## TiCoPtZn(110) surface in F-43m, no. 216, TiCoPtZn-terminated, with TiCoPtZn beneath
r2SCAN meta-GGA results
local moment on the cobalt atoms nearest the surface: 1.67 μB

## RbLiHgTe2 in I-4m2
r2SCAN meta-GGA results
ion-clamped dielectric constant (r²SCAN): 6.73

## Hf₅N₄Te₄ in P2/m, no. 10
GGA-PBEsol results
bulk modulus K: 101 GPa

## Sr₂IrO₅(100) surface in Pnma, no. 62, terminated by a half-occupied layer of O, with Sr, O and SrIrO₂ beneath, from the bulk band edges
HSE06 hybrid DFT results
VBM depth below vacuum: 5.76 eV